crystal; space group; theory; result
Ti2AuC; R3m; DFT-PBEsol; "conventional cell volume (hexagonal axes, Z = 3) 162.3 Å³; volume per atom 13.52 Å³"
PbPS3; P2_1/c; PET-OMat-S (machine-learned potential); conventional cell volume (Z = 4) 487.7 Å³
LiCoO2; Fd-3m; r2SCAN+U; "conventional cell volume 506.9 Å³; number of formula units Z 16; volume per atom 7.920 Å³"
Y3ZnPO3F2; R-3m; DFT-r2SCAN; "conventional cell volume (hexagonal axes) 1729 Å³; number of atoms in the cell 120"